Within r²SCAN, Pd5As in C2/m is found to have a distance between the nearest palladium and arsenic atoms of 2.46 Å.
LaRh2SnAs in P4/nmm was studied in r²SCAN, where its distance between the nearest rhodium and arsenic atoms equals 2.47 Å, its distance between the nearest rhodium and tin atoms equals 2.63 Å and its distance between the nearest lanthanum and arsenic atoms equals 3.23 Å.
BiRbClF3 in C2/m was studied in r²SCAN, where its distance between the nearest bismuth and fluorine atoms equals 2.11 Å, its distance between the nearest rubidium and fluorine atoms equals 2.78 Å and its distance between the nearest bismuth and chlorine atoms equals 2.89 Å.
Within r²SCAN+rVV10, Tl4OBrCl in P21/m is found to have a distance between the nearest thallium and oxygen atoms of 2.32 Å, a distance between the nearest thallium and chlorine atoms of 3.03 Å and a distance between the nearest thallium and bromine atoms of 3.23 Å.